{"formula": "NaYTiO4", "sg": "Pnma, no. 62", "xc": "DFT (r2SCAN)", "volume of the unit cell [Å³]": 324.5, "number of formula units Z": 4, "volume per atom [Å³]": 11.59}